When CsScO2 [P63/mmc] is calculated with r2SCAN, the unit cell volume (8 atoms) is 129.0 Å³.